Calculated properties

LaScO3/PbZr0.75Sn0.25O3 interface on PrScO3(001) by a dielectric-dependent hybrid with spin–orbit coupling -> valence band offset (LaScO3 relative to PbZr0.75Sn0.25O3) -0.550 eV, theoretical bandgap of LaScO3 6.18 eV, theoretical bandgap of PbZr0.75Sn0.25O3 3.03 eV